Calculated properties

With DFT (r2SCAN), we obtain for CrPd<sub>6</sub>Pt<sub>2</sub> [P-1, #2] a logarithmic derivative of the magnetic moment with respect to volume of 0.77 and a hydrostatic bulk modulus of 195 GPa. Calculations on GeVSe<sub>3</sub> [P2<sub>1</sub>/m, #11] with r2SCAN+rVV10 yield a logarithmic derivative of the magnetic moment with respect to volume of 0.23 and a hydrostatic bulk modulus of 34.1 GPa. Calculations on TaCoIr [P6<sub>3</sub>/mmc, #194] with DFT (r2SCAN) yield a logarithmic derivative of the magnetic moment with respect to volume of 4.04 and a hydrostatic bulk modulus of 275 GPa. With DFT (r2SCAN), we obtain for Fe<sub>4</sub>CuZn<sub>4</sub> [I4/mmm, #139] a logarithmic derivative of the magnetic moment with respect to volume of 0.56.